Compound	Symmetry	Theory	Result
GeSiC2	R3m	DFT-r2SCAN	unit cell volume (hexagonal axes) 139.3 Å³; number of formula units Z 3
Hf2TiCS2	R3m	DFT-r2SCAN	volume of the unit cell (hexagonal axes, 18 atoms) 268.0 Å³
Fe6PtGa	Fm-3m	DFT-r2SCAN	unit-cell volume (32 atoms) 406.7 Å³
Y5Bi4Se	I4/m	PET-OMAD-S (machine-learned potential)	unit cell volume 577.8 Å³; number of formula units Z 2
Zr2AlN	R-3m	DFT-PBEsol	cell volume V (hexagonal axes) 193.2 Å³; number of formula units Z 3
MnO2 (manganese(IV) oxide)	R-3m	r²SCAN+rVV10	conventional cell volume (hexagonal axes, Z = 3) 93.24 Å³
Ba7Al4Sb9	Pmmn	r²SCAN+rVV10	conventional cell volume 1413 Å³; number of atoms in the cell 40
NbRh4Al	F-43m	DFT-r2SCAN	unit cell volume 364.7 Å³; number of formula units Z 4; volume per atom 15.20 Å³